Compound & Space group & Theory & K$_{0}$ [GPa] \\
\hline
Sc$_{3}$MgO & Pmmm & GGA-PBEsol & 77 \\
NbAlBa$_{4}$O$_{8}$ & P2$_{1}$/c & r²SCAN & 82 \\
Ir$_{4}$SrB$_{4}$ & P4$_{2}$/n & r²SCAN & 229 \\
Fe$_{3}$CrNb$_{2}$ & R-3m & r²SCAN & 167 \\
Li$_{2}$NaSb & Fm-3m & r2SCAN+rVV10 & 32 \\
MgSc$_{3}$N & C2/m & r²SCAN & 74 \\
Nb$_{6}$Li$_{5}$O$_{18}$ & P1 & r²SCAN & 106 \\
WRu8 & I4/mmm & GFN1-xTB (tight binding) & 219 \\
VTa$_{4}$Si$_{3}$ & I4/mcm & r²SCAN & 225 \\
Hg$_{3}$Zn$_{2}$MgS$_{5}$Se & Cm & PET-OMAD-S (machine-learned potential) & 62 \\
AgSr$_{2}$O$_{3}$ & Immm & r²SCAN & 98 \\
Be$_{6}$Cu$_{7}$ & R-3m & r²SCAN & 151 \\
double perovskite MoMgBa$_{2}$O$_{6}$ & - & r2SCAN+rVV10 & 139 \\
Cr2TiSe4 & C2/m & r²SCAN & 73 \\
C$_{6}$H$_{16}$Br$_{4}$N$_{2}$Pb & P2$_{1}$/c & r2SCAN+rVV10 & 14 \\
TiSnB$_{2}$O$_{6}$ & R-3 & r²SCAN & 121 \\